- monoclinic C4H18B10N2 (C2/c): r²SCAN+rVV10 ratio of bulk modulus to shear modulus 1.73, speed of sound (longitudinal) 4.56 km s⁻¹, S-wave velocity VS 2.61 km s⁻¹, Debye-averaged speed of sound 2.90 km s⁻¹, Debye temperature TD 423 K, lower limit of lattice thermal conductivity 1.3 W m-1 K-1